Computed values

Formula  Symmetry  Theory  Remark  Result  expt.
HgF2  Fm-3m  DFT (r2SCAN)  -  phonon entropy at 50 K 13.8 J/(mol K); phonon entropy at 100 K 36.9 J/(mol K); phonon entropy at 200 K 74.4 J/(mol K); phonon entropy at 298 K 101.1 J/(mol K); phonon entropy at 600 K 150.9 J/(mol K); phonon entropy at 1000 K 188.7 J/(mol K)  -
RhAs  P4/nmm  DFT (r2SCAN)  -  energy above the convex hull 137 meV atom⁻¹; E_coh 4.57 eV/atom; DOS(EF) 0.25 per eV per atom; γ_band 1.18 mJ/(mol K²); crystallographic density Dx 9.65 g/cm³  RhAs (cherepanovite, Pnma): density = 9.72 g/cm³
Pb-alloyed Au3In (Pb site fraction 3/6 on the In sublattice)  -  DFT (r2SCAN)  it fails the test of stability  volume change vs. the unreacted elements -1.52 %; formation enthalpy ΔHf -0.0720 eV/atom; energy above the convex hull of competing phases 0.023 eV/atom  -
NiB  Cmcm  PBEsol+DMFT  -  Sommerfeld coefficient γ 1.440 mJ/(mol K²)  -